nickel rhodium antimonide Ni3RhSb8 (P2/m), (110) slab / r²SCAN / adsorption energy of CH3 calculated with the r²SCAN functional 0.53 eV